Simulation summary

According to r2SCAN + SOC, Rb2Hg3Cl8 in C2/m has a valence spin splitting of 0.00 meV, a valence spin splitting coefficient α of 0.00 eV Å, a conduction spin splitting of 0.00 meV and a conduction spin splitting coefficient α of 0.00 eV Å.

At the r2SCAN + SOC level, W3Te2Se4 in P3m1 shows a valence spin splitting of 420 meV and a conduction spin splitting of 5 meV.

At the r2SCAN + SOC level, Tl2P2S6 in Immm shows a valence spin splitting of 0.00 meV, a valence spin splitting coefficient α of 0.00 eV Å, a conduction spin splitting of 0.00 meV and a conduction spin splitting coefficient α of 0.00 eV Å.

At the r2SCAN + SOC level, HgPdBr6 in C2/m shows a valence spin splitting of 0.00 meV, a valence spin splitting coefficient α of 0.00 eV Å, a conduction spin splitting of 0.00 meV and a conduction spin splitting coefficient α of 0.00 eV Å.

At the r2SCAN + SOC level, rhombohedral K2LiAlF6 shows a valence spin splitting of 0.00 meV, a valence spin splitting coefficient α of 0.00 eV Å, a conduction spin splitting of 0.00 meV and a conduction spin splitting coefficient α of 0.00 eV Å.

According to r2SCAN + SOC, C16H8F4I2N2O2 in P-1 has a valence spin splitting of 0.00 meV, a valence spin splitting coefficient α of 0.00 eV Å, a conduction spin splitting of 0.00 meV and a conduction spin splitting coefficient α of 0.00 eV Å.

At the r2SCAN + SOC level, AgIrS2 in R-3m shows a valence spin splitting of 0.00 meV, a valence spin splitting coefficient α of 0.00 eV Å, a conduction spin splitting of 0.00 meV and a conduction spin splitting coefficient α of 0.00 eV Å.

According to r2SCAN + SOC, Rb2Pd3S4 in Fmmm has a valence spin splitting of 0.00 meV, a valence spin splitting coefficient α of 0.00 eV Å, a conduction spin splitting of 0.00 meV and a conduction spin splitting coefficient α of 0.00 eV Å.

At the r2SCAN + SOC level, K2Mg3O4 in C2/c shows a valence spin splitting of 0.00 meV, a valence spin splitting coefficient α of 0.00 eV Å, a conduction spin splitting of 0.00 meV and a conduction spin splitting coefficient α of 0.00 eV Å.

At the r2SCAN + SOC level, LiVCoAl in F-43m shows a valence spin splitting of 2 meV and a conduction spin splitting of 0.00 meV.

According to r2SCAN + SOC, KYMo2O8 in P-3m1 has a valence spin splitting of 0.00 meV, a valence spin splitting coefficient α of 0.00 eV Å, a conduction spin splitting of 0.00 meV and a conduction spin splitting coefficient α of 0.00 eV Å.

According to r2SCAN + SOC, Se2Br2 in P21/c has a valence spin splitting of 0.00 meV, a valence spin splitting coefficient α of 0.00 eV Å, a conduction spin splitting of 0.00 meV and a conduction spin splitting coefficient α of 0.00 eV Å.

At the r2SCAN + SOC level, K3VO3Se in R3c shows a valence spin splitting of 0.00 meV and a conduction spin splitting of 0.00 meV.

At the r2SCAN + SOC level, K2Ga2As2O7 in P-3m1 shows a valence spin splitting of 0.00 meV, a valence spin splitting coefficient α of 0.00 eV Å, a conduction spin splitting of 0.00 meV and a conduction spin splitting coefficient α of 0.00 eV Å.

At the r2SCAN + SOC level, CsKZrCl6 in P-31c shows a valence spin splitting of 0.00 meV, a valence spin splitting coefficient α of 0.00 eV Å, a conduction spin splitting of 0.00 meV and a conduction spin splitting coefficient α of 0.00 eV Å.

At the r2SCAN + SOC level, ordered Cs0.25Rb0.25Na0.5Cl in P2/m shows a valence spin splitting of 0.00 meV, a valence spin splitting coefficient α of 0.00 eV Å, a conduction spin splitting of 0.00 meV and a conduction spin splitting coefficient α of 0.00 eV Å.